compound	space group	case	theory	midgap formation energy [eV]
Ge3Sb2O9	P63/m	interstitial H, in the growth that favours it most	r²SCAN+rVV10 with HSE06 band edges	0.95
MgSnN2	I-42d	Li incorporated on the Mg sublattice (Li_{Mg}), equilibrated with the crystal's decomposition phases	r²SCAN with HSE06 band edges	2.13